Calculated properties

[HSE06] rhombohedral In2S15 (space group No. 146): calculated min. direct gap = 2.92 eV, density = 2.24 g/cm^3, energy relative to the most stable decomposition products = 80 meV/atom
[HSE06] trigonal F9PdRb3Zn2 (space group No. 164): calculated min. direct gap = 3.82 eV